First-principles data

1. Ga4PtIr3Y2 (P-4m2, No. 115): DFT-PBE mass density 11.12 g/cm^3, signed distance to the hull of all other phases (positive above) 20 meV/atom, E_coh 5.40 eV atom⁻¹, density of states at the Fermi level 0.47 per eV per atom